Calculated properties

Formula  Symmetry  Functional  Remark  Total magnetic moment [μB/formula unit]
BaCu2S2  Pnma  r2SCAN  -  0.00
CsFe2O4  P-62c  r²SCAN+U  -  0.00
Ti3Mo3Te2Se5S5  Cm  r2SCAN  -  0.00
tetragonal FeCo$_3$Ni$_3$  #107  LDA  -  8.75
orthorhombic ZrCrAs  #62  r2SCAN  -  0.00
monoclinic FeCr$_2$Br$_6$  #9  r²SCAN+U+rVV10  -  0.00
rhombohedral LaFe$_2$Si  #160  LDA  -  2.03
BaFePtP2  F222  PBEsol  -  0.00
SiTeS  I212121  B3LYP  -  0.00
K2BeGeS4  C2  r2SCAN  -  0.00
rhombohedral K$_3$Li$_4$Ba$_4$Zn$_4$GaF$_{24}$  #160  r2SCAN  -  0.00
NiTa2O6  P42/mnm  HSE06  in its own antiferromagnetic order  0.00
orthorhombic Zr$_3$PtB$_3$  #63  r2SCAN  -  0.00
ilmenite-type NiMnO$_3$  -  r2SCAN  -  1.0
trigonal In$_2$Ga$_4$O$_9$  #165  r2SCAN  -  0.00
tetragonal NaW$_2$O$_6$  #123  r²SCAN+U  -  0.00